Calculated properties

* magnesium zinc oxide MgZnO2 [P3m1, #156], point defect Y_Mg: a hydrogen-like model (on r²SCAN's band mass) (remark: a hydrogen-like estimate) depth of the defect donor level from the conduction band edge (HSE06 hybrid functional) 0.08 eV, deepest defect transition level measured from the nearer of the VBM and CBM (HSE06) 0.08 eV
* zinc beryllium telluride ZnBeTe2 [P-4m2, #115], point defect Bi_Be: the study of a defect in HSE06 (with r²SCAN+rVV10's lattice and size correction) depth of the defect donor level from the conduction band edge (HSE06 hybrid functional) 1.02 eV, EA − E_VBM of the defect (HSE06) 1.80 eV, deepest defect transition level measured from the nearer of the VBM and CBM (HSE06) 1.02 eV